Computed values

| Compound | Space group | System | Method | Result | lab value |
|---|---|---|---|---|---|
| P63/mmc LaSeF (0001) with a R-3m Bi2Te3 (0001) overlayer | - | - | r2SCAN+rVV10 | work of separation per unit area 0.232 J/m^2; shortest film–substrate distance 3.19 angstrom; interface dipole potential step ΔV -0.0406 eV | - |
| Sr3Hf2Se7 | #139 | - | PET-OMat-S (machine-learned potential) | volume 29.0 Å^3/atom | - |
| Li4ZnN2(11-20) slab | #166 | film thickness 5.4 Å | DFT (r2SCAN) | surface EA 2.57 eV | - |
| YTa6Sn6 | #191 | - | DFT (r2SCAN) | bare conduction-electron plasma energy Ep 2.43 eV; smallest principal Drude plasma energy ħω_p 1.80 eV; first (lowest) plasmon energy 17.33 eV; percentage of solar radiation absorbed by an opaque slab 45 %; fraction of daylight transmitted by a 10-nm-thick film 25 %; width of the hyperbolic frequency range 0.00 eV | - |
| TaPd12Zn3 | #123 | - | DFT (r2SCAN) | (ρλ)_max (worst transport axis) 26.3 ×10⁻¹⁶ Ω m² | - |
| Fe2IrGa | #216 | - | DFT (r2SCAN) | 3d orbital population per Fe atom (occupied states) 6.7; centre of gravity of the occupied Fe 3d states with respect to the Fermi energy -2.79 eV; 5d orbital population per Ir atom (occupied states) 8.1; centre of gravity of the occupied Ir 5d states with respect to the Fermi energy -3.38 eV; 4s orbital population per Ga atom (occupied states) 1.2; centre of gravity of the occupied Ga 4s states with respect to the Fermi energy -7.97 eV | - |
| ordered ZnTe0.5Se0.5 | #33 | - | r2SCAN+rVV10 | calculated bandgap 1.87 eV | ZnTe0.5Se0.5 (alloy, F-43m): band gap 2.12 eV |
| ZnIrCl6 | C2 | - | r2SCAN+rVV10 | monolayer total magnetic moment 1 μB per formula unit; vertical distance between the top and bottom atoms of a layer 2.66 angstrom; strain ε of the layer when freed from the bulk 0.2 %; bulk interlayer spacing 5.62 angstrom; shortest interlayer contact 3.49 angstrom | - |